When orthorhombic Nb2B3 (Cmcm, orthorhombic) is calculated with r²SCAN, the magnetic moment per formula unit is 0.00 μB.
We ran r²SCAN on Mn2WSi (Fm-3m) and found that its magnetic moment is 0.00 μB per formula unit.